NiMnSSe (R3m) by PET-OMat-S (machine-learned potential) → formation energy from the elements -0.31 eV per atom
monoclinic Sm₂SiO₄Te by r2SCAN → formation energy from the elements -3.17 eV per atom
NbNF (Pmmn) by r2SCAN+rVV10 → formation energy from the elements -2.00 eV per atom
Au₂CuO₄ (P4/m) by r2SCAN → formation energy from the elements -0.30 eV per atom
Ti2WCo9 (R3m) by r2SCAN → formation energy from the elements -0.06 eV per atom
NaTeO₃ (Ima2) by r2SCAN → formation energy from the elements -1.32 eV per atom
SrSbF₅ (Pbcm) by r2SCAN+rVV10 → formation energy from the elements -3.31 eV per atom
zinc telluride (R3m) by LDA → formation energy from the elements -0.42 eV per atom; vs expt.: ZnTe (zincblende, F-43m): formation enthalpy = -120.5 kJ/mol (298 K)